Simulation summary

| Formula | Symmetry | System | Functional | Result |
|---|---|---|---|---|
| monoclinic Cu2In | C2/c | +1.2% (010) biaxial strain | HSE06 hybrid DFT | lowest zone-center optical phonon frequency (negative if imaginary) 46.74 1/cm |
| In5N2P2As | R3m | +2.4% biaxial strain in the (0001) plane | DFT (PBEsol) | lowest zone-center optical phonon frequency (negative if imaginary) 33.15 1/cm |
| orthorhombic ordered Sn0.125Ge0.125Si0.75 | Pmm2 | at 4 gigapascals | DFT-LDA | lowest zone-center optical phonon frequency (negative if imaginary) 61.83 1/cm |
| trigonal CaMgVI6 | P312 | +2% (0001) biaxial strain | MACE-MPA-0+D3(BJ) (machine-learned potential) | lowest zone-center optical phonon frequency (negative if imaginary) 43.75 1/cm |
| rhombohedral KRuF6 | R-3 | - | DFT (PBEsol) | lowest zone-center optical phonon frequency (negative if imaginary) 57.58 1/cm; E_onset (α = 10 μm⁻¹) 3.343 eV; reflectance at 589 nm 8.446 %; index of refraction at 589 nm 1.819; extinction coefficient k at 589 nm 0.000 |
| rhombohedral Hf3Si4C7 | R3m | - | MACE-MPA-0 (machine-learned potential) | lowest zone-center optical phonon frequency (negative if imaginary) -30.11 1/cm |
| rhombohedral BeZn3STe3 | R3m | - | DFT (PBEsol) | lowest zone-center optical phonon frequency (negative if imaginary) 36.44 1/cm |
| wurtzite CdTe | P63mc | +3% biaxial strain in the (11-20) plane, other dimensions held | Stillinger-Weber (force field) | lowest zone-center optical phonon frequency (negative if imaginary) 46.66 1/cm |
| tetragonal K2MgSnTe4 | I-42m | - | vdW-DF2 | lowest zone-center optical phonon frequency (negative if imaginary) 51.08 1/cm |
| trigonal Co2Zn2Si | P-3m1 | - | HSE06 hybrid DFT | lowest zone-center optical phonon frequency (negative if imaginary) 146.7 1/cm |
| Ga2Se2Te | I41md | -4.5% biaxial strain in the (110) plane, other dimensions held | HSE06 hybrid DFT | lowest zone-center optical phonon frequency (negative if imaginary) 47.53 1/cm |
| tetragonal NiZnAl | P4_2/mmc | - | SevenNet-0 (machine-learned potential) | lowest zone-center optical phonon frequency (negative if imaginary) 56.69 1/cm |
| hexagonal PdSn | P6_3/mmc | - | HSE06 hybrid DFT | lowest zone-center optical phonon frequency (negative if imaginary) 106.1 1/cm |
| triclinic SiAsS | P-1 | uniaxial [100] strain of +1.2% | rVV10 | lowest zone-center optical phonon frequency (negative if imaginary) 101.9 1/cm |
| tetragonal Ga3BP4 | P-4m2 | +1.5% (001) biaxial strain | r2SCAN meta-GGA | lowest zone-center optical phonon frequency (negative if imaginary) 96.46 1/cm |
| monoclinic BiRhBr6 | C2 | - | PET-MAD-S 1.6+D3(BJ) (machine-learned potential) | lowest zone-center optical phonon frequency (negative if imaginary) 15.88 1/cm |
| monoclinic SrY2F8 | C2/m | - | PET-MAD-S 1.6 (machine-learned potential) | lowest zone-center optical phonon frequency (negative if imaginary) 40.31 1/cm |
| monoclinic Sr2MgIn3 | Cm | - | DFT (PBEsol) | lowest zone-center optical phonon frequency (negative if imaginary) 62.43 1/cm; total EPC strength λ 0.334; average distance an electron travels between collisions at room temperature 6.656 nm |
| rhombohedral TaNb3Mo3Al | R3 | - | PET-OMAD-S (machine-learned potential) | lowest zone-center optical phonon frequency (negative if imaginary) 109.8 1/cm |
| CdPt5Sb | P4/mmm | - | HSE12 | lowest zone-center optical phonon frequency (negative if imaginary) 71.98 1/cm |
| Na3HgF6 | R3 | - | r2SCAN meta-GGA | lowest zone-center optical phonon frequency (negative if imaginary) 13.17 1/cm |
| Hf2Zr2CN3 | P3m1 | - | SevenNet-l3i5 (machine-learned potential) | lowest zone-center optical phonon frequency (negative if imaginary) 85.42 1/cm |
| orthorhombic Ga3Al2AsBi4 | Imm2 | - | r2SCAN meta-GGA | lowest zone-center optical phonon frequency (negative if imaginary) 33.82 1/cm |
| orthorhombic In4As3Bi | Amm2 | - | PET-MAD-S 1.6 (machine-learned potential) | lowest zone-center optical phonon frequency (negative if imaginary) 29.46 1/cm |